With AMSET without the carriers' screening of phonons (r2SCAN's bands fitted to HSE06's, with spin-orbit coupling), we obtain for B1 indium mononitride an electron mobility at 900 K (AMSET) of 138 cm²/(V s), a (S²σ)_max (n-type, T = 900 K, AMSET) of 4.6 μW/(cm K²), a thermoelectric power from AMSET for 10¹⁹ electrons/cm³ at 900 K of -158 μV K⁻¹, a peak dimensionless figure of merit for electron carriers at 900 K with an assumed phonon thermal conductivity κ_ph of 0.30, an electron mobility μ_e at 900 K along the second-highest-mobility axis (AMSET) of 138 cm²/(V s) and an inverse electron lifetime due to polar phonons in the impurity-free crystal at 900 K of 101.8 per ps.